Computed values

Within DFT-r2SCAN, AgCu2F4 (C2/c) is found to have an energy above hull of 129 meV/atom, a cohesive energy of 3.47 eV/atom, a states at Fermi level of 0.53 per eV per atom, an unenhanced Sommerfeld coefficient of 8.75 mJ/(mol K²) and a density of 5.91 g/cm³.